With r2SCAN+rVV10, we obtain for Pr(HSeO3)(SeO3) in Pca21 a cell volume of 1103 Å³ and a number of formula units Z of 8.